Simulation summary

Q: What does GFN1-xTB (tight binding) give for WZ InAs (+0.8% uniaxial strain along [0001])?
A: The lowest optical phonon at the zone centre (negative if imaginary) is 16.39 cm⁻¹.

Q: What does DFT (PBEsol) give for rhombohedral Y$_2$IrCu$_3$ (#166)?
A: The lowest optical phonon at the zone centre (negative if imaginary) is 109.0 cm⁻¹.

Q: What does SevenNet-l3i5 (machine-learned potential) give for tetragonal Mg$_7$MnO$_8$ (#123)?
A: The lowest optical phonon at the zone centre (negative if imaginary) is 139.8 cm⁻¹.

Task: estimate the r2SCAN meta-GGA result for LiSrZnF6 (P312) (+0.75% biaxial strain in the (0001) plane).
Answer: lowest optical phonon at the zone centre (negative if imaginary) 76.42 cm⁻¹

Task: estimate the r2SCAN meta-GGA result for orthorhombic Cu$_2$HgTiSe$_2$Te$_2$ (#42).
Answer: lowest optical phonon at the zone centre (negative if imaginary) 26.49 cm⁻¹

Task: estimate the HSE06 hybrid DFT result for tetragonal LaAgSi (#109) (+1.2% biaxial strain in the (001) plane).
Answer: lowest optical phonon at the zone centre (negative if imaginary) 60.61 cm⁻¹

Q: What does rVV10 give for orthorhombic SiSe$_2$ (#72) (at 6 GPa)?
A: The lowest optical phonon at the zone centre (negative if imaginary) is 92.86 cm⁻¹.

Q: What does PET-OMat-S (machine-learned potential) give for rhombohedral MnTiF$_6$ (#148)?
A: The lowest optical phonon at the zone centre (negative if imaginary) is 42.33 cm⁻¹.